DFT results

With a photovoltaic cell's simulation (drift-diffusion, with HSE06's gap and AMSET on r2SCAN's bands), we obtain for ordered Sb2Se1.5S1.5 (Pmc21) (remark: without piezoelectric scattering) a PCE under a 405 nm laser of 32.6 %, a PV cell fill factor under monochromatic laser light at 405 nm of 84 % and a short-circuit current per unit incident power under 405 nm laser illumination of 327 mA/W.
With r²SCAN, we obtain for Cs2Rb5Au3O2 (I4/mmm) a Cs-site V_zz of -14.1 ×10²¹ V/m², an asymmetry parameter η of the Cs EFG tensor of 0.00, a Cs quadrupolar coupling constant C_Q (absolute value) of 1.17 MHz, a highest-frequency Cs NQR line of 0.251 MHz and an asymmetry parameter η of the O EFG tensor of 0.00.